Compound  Space group  Theory  Vibrational entropy at 50 K [J/(mol K)]  Vibrational entropy at 100 K [J/(mol K)]  Vibrational entropy at 200 K [J/(mol K)]  Vibrational entropy at 298 K [J/(mol K)]  Vibrational entropy at 600 K [J/(mol K)]  Vibrational entropy at 1000 K [J/(mol K)]  observed
γ-Zn3(PO4)2  -  r²SCAN  21  70  165  244  422  575  Zn3(PO4)2 (phase not stated): standard entropy 237 J/(mol K) (298 K)
La2SnO5  Pnma  r²SCAN  19.2  56.8  132.0  192.8  317.6  416.0  -
Ca3AlP3  Pnma  r²SCAN  10.5  48.3  128.1  188.3  303.8  391.3  -
Zr2FePtSb2  I-42d  r²SCAN  16.2  61.2  141.0  195.6  297.0  372.6  -
Zn7P10  Fdd2  r²SCAN  49  155  342  483  758  971  -
In2SnO5  Pnma  r²SCAN  13.6  48.0  116.8  174.4  295.2  392.8  -
LaRu2Al2B  P4/mmm  r²SCAN  10.8  42.6  104.4  152.4  248.4  322.8  -
Ba5Ir2O10  C2221  r²SCAN  65  173  354  486  756  967  -
CuIrSiS4  Imma  r²SCAN  9.1  37.8  105.0  160.3  271.6  359.1  -
RhTe  P63/mmc  r²SCAN  10.8  32.0  62.0  81.0  115.4  140.6  -
FeB2  Pnma  r²SCAN  0.3  2.7  15.3  31.2  71.4  106.5  -
La2ZnNiO6  R-3  r²SCAN+U  15  56  144  217  371  494  -
Y3NiAlS7  P63  r²SCAN  26  98  236  340  536  686  -
SrAgScS3  P21/m  r²SCAN  25.2  70.2  147.6  201.0  301.8  377.4  -
Ni2HfSb  P63/mmc  r²SCAN  14.8  50.0  106.0  143.2  211.2  261.6  -
YHg  Pm-3m  r²SCAN  23.8  50.4  82.4  101.8  136.4  161.8  -